Calculated properties

CrAsS (space group P2₁3, no. 198) / r²SCAN / net magnetic moment: 1.0 μB per atom
Cr₂CCl₂ (space group P6₃/mmc, no. 194) / r2SCAN+rVV10 / theoretical band gap: 1.5 eV
Y-Ir compound YIr (space group Pm3̄m, no. 221) / LDA / net magnetic moment: 0.0 μB per atom
rubidium lithium vanadium chloride (Rb₂LiVCl₆) (space group P3̄m1, no. 164) / r2SCAN+rVV10 / density: 2.98 g/cm³ / energy above competing phases: -14 meV/atom / cohesive energy: 3.70 eV/atom
sodium manganese oxide (NaMnO₄) (space group Cmcm, no. 63) / GGA-PBE / theoretical band gap: 1.9 eV
CeY2Pt3 (space group Cmcm) / r²SCAN / formation energy: -1.3 eV per atom
barium cobalt fluoride (BaCoF₄) (space group Cmc2₁, no. 36) / GGA-PBE / largest atomic moment: 2.50 μB / magnetisation: 0.00 T / lead of parallel spins over the best other order: -53 meV per magnetic atom [experiment: ordered moment 3.4 μB (for Co, 4.7 K)]
Zr-Bi compound Zr₂Bi (space group I4/mmm, no. 139) / r²SCAN / formation energy: -0.4 eV per atom
RbVTeO₆ (space group Ima2, no. 46) / r2SCAN+rVV10 / static dielectric constant: 26
SrHCl (space group P4/nmm, no. 129) / HSE / net magnetic moment: 0.0 μB per atom
potassium bismuth fluoride (KBiF₆) (space group Fm3̄m, no. 225) / PBE0 / theoretical least direct gap: 6.65 eV / density: 2.98 g/cm³
rubidium silver bromide (RbAg₃Br₄) (space group Pm3̄m, no. 221) / GGA-PBE / volume: 29 Å³ per atom
osmium iridium boride (OsIrB₂) (space group P6̄m2, no. 187) / r²SCAN / volume: 10 Å³ per atom
magnesium fluoride (MgF₂) (space group I4/m, no. 87) / r2SCAN, of the electrons alone, at long wavelengths / birefringence: 0.025 / refractive index: 1.325 [experiment: MgF2 (P42/mnm): size of the birefringence 0.012 (single crystal, green light, optically positive), refractive index 1.38 (approximate)]
Eu-Zn compound EuZn (space group Pm3̄m, no. 221) / r²SCAN / density: 7.02 g/cm³ / energy above competing phases: -35 meV/atom / cohesive energy: 2.12 eV/atom / states at Fermi level: 0.72 per eV per atom
NaMoO2 (space group R-3m) / r²SCAN / net magnetic moment: 0.0 μB per atom
vanadium tungsten carbide (VWC) (space group I4̄m2, no. 119) / GGA-PBEsol / density: 11.75 g/cm³ / mean distance to the nearest neighbour: 2.003 Å / lattice constant a: 4.165 Å / lattice constant c: 8.041 Å / mean distance from the W site to its 3 nearest neighbours: 2.055 Å
Janus SnSSe, 2D form, 2-layer-thick film / PBE+D3(BJ) / cleavage energy: 0.4 J/m²
cesium potassium palladium fluoride (CsK₂PdF₅) (space group P4/mbm, no. 127) / self-consistent phonons (a learned potential corrected by r2SCAN, on DFT's structure as the potential relaxed it when warm) / vibrational free energy at 300 K by SCPH in a potential corrected to r2SCAN: -19.8 meV per atom / anharmonicity σ at 300 K by SCPH in a potential corrected to r2SCAN: 0.28
cerium copper phosphide (CeCu₂P₂) (space group P3̄m1, no. 164) / mBJ / theoretical excess of the least direct gap over the band gap in mBJ: 0.12 eV
copper telluride (CuTe) (space group Fm3̄m, no. 225), (110) facet, 3.8-Å-thick slab / PBE+D3(BJ) / work function: 4.8 eV
hcp Re, ε_biax = -1.5% in the (101̄0) plane / LDA+SOC / density of states within about 0.2 eV of the Fermi level: 0.766 states/eV per atom
titanium tungsten oxide (TiWO₅) (space group Pmm2, no. 25), +1.6% strain along the [010] axis, no transverse cell relaxation / LDA / theoretical smallest direct gap: 0.431 eV
titanium tungsten silicide (TiWSi) (space group P3m1, no. 156) / GGA-PBE / density of states within about 0.2 eV of the Fermi level: 0.570 states/eV per atom / mean Fermi velocity: 2.173 10⁵ m/s